Wadsley–Roth Nb₉VO₂₅, missing Nb atom, Wyckoff site 8g, x = 0.12, y = 0.68, z = 0.99 | r²SCAN with HSE06 band edges (remark: By its imaginary polar vibration the perfect crystal would distort at 0 K, and these numbers are for the undistorted form) | transition level (2+/-) above E_v: 1.49 eV | transition level (2+/-) below E_c: 2.02 eV | transition level (-/5-) above E_v: 2.08 eV | transition level (-/5-) below E_c: 1.43 eV
Tc₃Se₄I (space group #14), H at an interstitial site | HSE06 | donor level (+/0) above E_v: 1.14 eV | donor level (+/0) below E_c: 0.31 eV | acceptor level (0/-) above E_v: 1.42 eV | acceptor level (0/-) below E_c: 0.03 eV
Ag₂CO₃ (space group #11), Cl replacing O, reduced coordinates (0.97, 0.25, 0.96), position 2e | HSE06 (remark: further charges may be stable) | donor level (+/0) above E_v: 1.81 eV | donor level (+/0) below E_c: 0.07 eV
InAs, Ba replacing In | r²SCAN+rVV10 with HSE06 band edges (remark: further charges may be stable) | donor level (+/0) above E_v: 0.25 eV | donor level (+/0) below E_c: 0.18 eV
ordered In₀.₈₇₅Al₀.₁₂₅P (space group #216), Mg replacing Al | r²SCAN+rVV10 with HSE06 band edges | acceptor level (0/-) above E_v: 0.06 eV | acceptor level (0/-) below E_c: 1.64 eV
alpha-Al2O3 (space group R-3c), Mg on Al's site next to interstitial Cu | r2SCAN (remark: the host may rearrange around Mg_Al–Cu_i(-2); Mg_Al–Cu_i can rearrange into a lower defect) | transition level (0/2-) above E_v: 6.75 eV
CuPt-ordered In₀.₅Ga₀.₅P (space group #160), missing P atom, 3a (0, 0, 0.62) | r²SCAN with HSE06 band edges | donor level (+/0) above E_v: 0.87 eV | donor level (+/0) below E_c: 0.62 eV | acceptor level (0/-) above E_v: 1.03 eV | acceptor level (0/-) below E_c: 0.45 eV
LaCuHf₂N₄ (space group #63), antisite Hf on the La sublattice | r²SCAN with HSE06 band edges (remark: further charges may be stable) | donor level (+/0) above E_v: 1.00 eV | donor level (+/0) below E_c: 0.00 eV
ε-Ag₂V₄O₁₁, C replacing O, 4i position, fractional coordinates 0.32, 0, 0.36 | HSE06 | transition level (4+/3+) above E_v: 0.89 eV | transition level (4+/3+) below E_c: 1.01 eV
La₃BeAlS₇ (space group #173), missing S atom, 6c lattice site at (0.11, 0.59, 0.28) in reduced coordinates | DD-RSH-CAM (remark: further charges may be stable) | double donor level (2+/+) above E_v: 2.51 eV | double donor level (2+/+) below E_c: 0.81 eV | donor level (+/0) above E_v: 2.92 eV | donor level (+/0) below E_c: 0.41 eV
LiBeN (space group #14), C replacing N | HSE06 | donor level (+/0) above E_v: 0.64 eV | donor level (+/0) below E_c: 3.26 eV | acceptor level (0/-) above E_v: 1.88 eV | acceptor level (0/-) below E_c: 2.02 eV
sinoite (Si₂N₂O), complex formed by Al replacing Si and B replacing Si | r2SCAN | acceptor level (0/-) above E_v: 0.47 eV | double acceptor level (-/2-) above E_v: 1.54 eV
HgGa₄As₄Se (space group #160), C replacing As, 3a (0, 0, 0.85) | HSE06 | acceptor level (0/-) above E_v: 0.02 eV | acceptor level (0/-) below E_c: 0.96 eV
Ba₂LaBiO₆ (space group #12), N replacing O, crystallographic position 8j, x/a = 0.04, y/b = 0.26, z/c = 0.31 | r²SCAN with HSE06 band edges | triple donor level (3+/2+) above E_v: 0.82 eV | triple donor level (3+/2+) below E_c: 2.68 eV | acceptor level (0/-) above E_v: 2.05 eV | acceptor level (0/-) below E_c: 1.45 eV
GeAs2O4 (space group P21/c), Cl on O's site, site 4e at 0.46 0.11 0.75 | HSE06 (remark: further charges may be stable) | transition level (+/-) above E_v: 2.15 eV | transition level (+/-) below E_c: 1.83 eV
ZnGa₂GeN₄ (space group #121), C replacing N | r²SCAN with HSE06 band edges | donor level (+/0) above E_v: 0.20 eV | donor level (+/0) below E_c: 2.80 eV | acceptor level (0/-) above E_v: 1.34 eV | acceptor level (0/-) below E_c: 1.65 eV
CaAgScS3 (space group P21/m), Ho on Ca's site | r²SCAN with HSE06 band edges (remark: 4f levels left out) | donor level (+/0) above E_v: 1.54 eV | donor level (+/0) below E_c: 0.02 eV
ordered Mg₀.₅Cd₀.₅Se (space group #156), Se self-interstitial | HSE06 | double donor level (2+/+) above E_v: 0.30 eV | double donor level (2+/+) below E_c: 2.07 eV | donor level (+/0) above E_v: 0.40 eV | donor level (+/0) below E_c: 1.96 eV | transition level (0/2-) above E_v: 2.22 eV | transition level (0/2-) below E_c: 0.14 eV
Be4Te3Se (space group P-4m2), N on Se's site | HSE06 | acceptor level (0/-) above E_v: 0.10 eV | acceptor level (0/-) below E_c: 2.53 eV
SrCaZnP₂ (space group #36), La replacing Ca | HSE06 | donor level (+/0) above E_v: 0.97 eV | donor level (+/0) below E_c: 0.03 eV
ordered BeSn₀.₅Ge₀.₅As₂ (space group #82), C replacing As | HSE06 | acceptor level (0/-) above E_v: 0.03 eV | acceptor level (0/-) below E_c: 1.28 eV
ZnBeSi₂N₄ (space group #82), Ni replacing Zn | r²SCAN with HSE06 band edges | donor level (+/0) above E_v: 1.60 eV | donor level (+/0) below E_c: 3.18 eV | acceptor level (0/-) above E_v: 3.64 eV | acceptor level (0/-) below E_c: 1.14 eV
CuBS₂ (space group #122), Be replacing B | HSE06 | acceptor level (0/-) above E_v: 0.13 eV | acceptor level (0/-) below E_c: 2.64 eV
amorphous O₆₀Y₄₀, La replacing Y, ⟨…⟩ over sites | r2SCAN (remark: the same calculation in HSE06 failed its lab check; a learned potential made the glass) | donor level (+/0) above E_v: 0.15 eV | acceptor level (0/-) above E_v: 3.92 eV
AuAlTe₂ (space group #72), F replacing Te | r²SCAN+rVV10 with HSE06 band edges | transition level (+/-) above E_v: 0.80 eV | transition level (+/-) below E_c: 0.60 eV
Ba₂SrWO₆ (space group #12), missing O atom, crystallographic position 8j, x/a = 0.04, y/b = 0.27, z/c = 0.32 | r²SCAN with HSE06 band edges (remark: further charges may be stable) | double donor level (2+/+) above E_v: 3.44 eV | double donor level (2+/+) below E_c: 0.86 eV
hexagonal La₂O₃, complex formed by Ge replacing La and N replacing O | PBE0 (remark: the host may rearrange around Ge_La–N_O(-2)) | transition level (0/2-) above E_v: 4.04 eV
Al₅C₃N (space group #194), missing N atom | DD-RSH-CAM (remark: further charges may be stable) | donor level (+/0) above E_v: 2.55 eV | donor level (+/0) below E_c: 0.02 eV
ordered Na₀.₅Li₀.₅BNH₅ (space group #2), missing N atom, 2i position, fractional coordinates 0.11, 0.76, 0.14 | r²SCAN with HSE06 band edges | transition level (+/-) above E_v: 3.49 eV | transition level (+/-) below E_c: 2.07 eV
Cu2HgO4 (space group I41/a), F on O's site | r²SCAN with HSE06 band edges (remark: further charges may be stable) | donor level (+/0) above E_v: 1.19 eV
wurtzite AlN (space group P63mc), B on Al's site next to Sc on Al's site | r2SCAN | donor level (+/0) above E_v: 0.35 eV | acceptor level (0/-) above E_v: 4.90 eV
WSeS (space group P-6m2), V on W's site, site 1a at 0 0 0 | r²SCAN+rVV10 with HSE06 band edges (remark: further charges may be stable) | acceptor level (0/-) above E_v: 0.09 eV | acceptor level (0/-) below E_c: 1.09 eV